Simulation summary

MnThAsN [#129]; r²SCAN; conventional cell volume (8 atoms): 152.2 Å³; volume per atom: 19.02 Å³